First-principles data

Q: What does r2SCAN give for V₃Fe₅B₂ [P4/mbm, tetragonal]?
A: The conventional cell volume is 202.4 Å³ and the number of formula units Z is 2.